- LaPt2In (R-3m): r2SCAN permittivity at 633 nm (ε1) -2.5, permittivity at 633 nm (ε2) 11
- LaPd2Au3 (Imm2): r2SCAN permittivity at 633 nm (ε1) 0.62, permittivity at 633 nm (ε2) 27
- cubic intermetallic YNiPdSn (F-43m): r2SCAN permittivity at 633 nm (ε1) -4.6, permittivity at 633 nm (ε2) 17
- trigonal intermetallic BaInSn (P3m1): r2SCAN permittivity at 633 nm (ε1) 2.1, permittivity at 633 nm (ε2) 16
- orthorhombic intermetallic Zr2ZnGa2 (Fdd2): r2SCAN permittivity at 633 nm (ε1) 2.4, permittivity at 633 nm (ε2) 17
- cubic intermetallic LaBe13 (Fm-3c): r2SCAN permittivity at 633 nm (ε1) 3.0, permittivity at 633 nm (ε2) 17
- orthorhombic intermetallic ScMg2Rh2 (Cmmm): r2SCAN permittivity at 633 nm (ε1) -8.0, permittivity at 633 nm (ε2) 12
- tetragonal calcium ruthenium gallium boride (CaRu2Ga2B) (P4/mmm): r2SCAN permittivity at 633 nm (ε1) 6.4, permittivity at 633 nm (ε2) 13